In₂Ga₂PAs₃ (P3m1) / HISS+SOC / calculated direct band gap: 0.783 eV